First-principles data

## Ag₂SiSe₃ [C2/c]
PET-OMat-S (machine-learned potential) results
V/N: 26 Å³/atom

## TiNbSb [I4/mmm]
DFT (r2SCAN) results
mean atoms-in-molecules (AIM) charge on Ti: 1.14 e
mean atoms-in-molecules (AIM) charge on Nb: 0.30 e
mean atoms-in-molecules (AIM) charge on Sb: -1.44 e

## Ru6GaAl5 [Immm]
DFT (r2SCAN) results
Al 3p electron count per atom (filled states): 2.0
occupied Al 3p band centre relative to EF: -3.72 eV

## C2/c Y2SiO5(10-1) on C2/c Lu2SiO5(10-1), fit 2
r2SCAN+rVV10 results
work of separation: 2.71 J/m^2
closest atomic contact across the interface: 2.14 Å
interfacial dipole energy: -0.382 eV